Calculated properties

Calculations on niobia (Nb2O5) (space group Pmmn, #59) with HSE06 yield a unit cell volume (Z = 2) of 194.7 Å³. With PET-OMAD-S (machine-learned potential), we obtain for Pd6CdSb (space group P4/mmm, #123) a unit cell volume of 125.0 Å³ and a number of atoms in the cell of 8. Calculations on AgAl (space group P4/mmm, #123) with PET-MAD-S 1.6 (machine-learned potential) yield a unit cell volume of 32.74 Å³ and a number of formula units Z of 1. Calculations on MgHfZrZn (space group P4mm, #99) with PBEsol yield a unit cell volume (4 atoms) of 78.66 Å³ and a volume per atom of 19.66 Å³. Calculations on CrP2O7 (space group C2) with r²SCAN+rVV10 yield a unit cell volume of 428.8 Å³ and a number of formula units Z of 4. Calculations on spinel ZnSc2Se4 with r2SCAN yield a unit cell volume of 1331 Å³, a number of atoms in the cell of 56 and a volume per atom of 23.76 Å³. Calculations on NbMo (space group R-3m) with PW91 yield a unit cell volume (hexagonal axes, 6 atoms) of 105.0 Å³. With PET-MAD-S 1.6 (machine-learned potential), we obtain for BeZn2Te3 (space group P3m1) a unit cell volume of 159.5 Å³ and a number of formula units Z of 1. Calculations on FeIrN4 (space group P21212, #18) with PET-OMat-S (machine-learned potential) yield a unit cell volume (12 atoms) of 102.3 Å³. Calculations on SrUO2N (space group I4/mcm, #140) with r2SCAN yield a unit cell volume (20 atoms) of 309.8 Å³. With PBEsol, we obtain for CdSiCl6 (space group R-3, #148) a unit cell volume (hexagonal axes, Z = 3) of 519.7 Å³ and a volume per atom of 21.65 Å³. Calculations on Sr2TiGeO6 (space group Fm-3m, #225) with PET-OMat-S (machine-learned potential) yield a unit cell volume (40 atoms) of 473.2 Å³. Calculations on AgAuZnGeTe4 (space group I-4, #82) with PET-OMAD-S (machine-learned potential) yield a unit cell volume of 476.5 Å³ and a number of atoms in the cell of 16. With PBEsol, we obtain for TiCoCuAl (space group P4mm, #99) a unit cell volume (4 atoms) of 50.79 Å³ and a volume per atom of 12.70 Å³. Calculations on BaCaZnIn (space group F-43m, #216) with PBEsol yield a unit cell volume of 483.4 Å³, a number of formula units Z of 4 and a volume per atom of 30.21 Å³. Calculations on Zr4CuGa (space group P4/mcc, #124) with MACE-MPA-0 (machine-learned potential) yield a unit cell volume (12 atoms) of 239.2 Å³ and a volume per atom of 19.93 Å³. Calculations on AgHgSBr (space group P4/mmm, #123) with r²SCAN+rVV10 yield a unit cell volume of 423.2 Å³ and a number of atoms in the cell of 16. With PBEsol, we obtain for Hf3MoSi2 (space group Cmmm, #65) a unit cell volume (12 atoms) of 204.6 Å³ and a volume per atom of 17.05 Å³. With MACE-MPA-0 (machine-learned potential), we obtain for MnHgSSe (space group P3m1, #156) (remark: not the ground state) a unit cell volume (4 atoms) of 106.9 Å³. With LDA+SOC, we obtain for Ti3Mo5 (space group P4/mmm, #123) a unit cell volume (Z = 1) of 119.4 Å³ and a volume per atom of 14.92 Å³. Calculations on LiCuAl (space group Imma, #74) with r2SCAN yield a unit cell volume (Z = 4) of 177.8 Å³. With r²SCAN+D4, we obtain for BiSO (space group I4/mmm) a unit cell volume (Z = 4) of 224.0 Å³. Calculations on YMn2Sn2 (space group I4/mmm, #139) with PBEsol (remark: not the ground state) yield a unit cell volume (10 atoms) of 197.7 Å³. Calculations on Mg4ZrAg (space group P4/mmm) with HSE06 yield a unit cell volume of 124.9 Å³ and a number of atoms in the cell of 6. Calculations on WAl2 (space group P6422) with PBEsol yield a unit cell volume of 136.2 Å³, a number of formula units Z of 3 and a volume per atom of 15.13 Å³. Calculations on Nb5B3 (space group P63/mmc, #194) with r2SCAN yield a unit cell volume of 228.5 Å³, a number of atoms in the cell of 16 and a volume per atom of 14.28 Å³. With r2SCAN, we obtain for TiCuZn2 (space group Fm-3m, #225) a unit cell volume (Z = 4) of 218.2 Å³. With r2SCAN, we obtain for Ta3Se4 (space group P63/m) a unit cell volume (14 atoms) of 304.2 Å³. Calculations on KBaNbO4 (space group C2/m) with r2SCAN yield a unit cell volume (Z = 4) of 514.6 Å³. With SevenNet-l3i5 (machine-learned potential), we obtain for HfTiSi2 (space group Pmc21, #26) a unit cell volume (8 atoms) of 129.6 Å³. With r²SCAN+rVV10, we obtain for Na4Bi2S (space group I4/mmm, #139) a unit cell volume of 363.0 Å³ and a number of atoms in the cell of 14. Calculations on ScGaAlN3 (space group P63mc, #186) with r2SCAN yield a unit cell volume of 144.6 Å³ and a number of atoms in the cell of 12.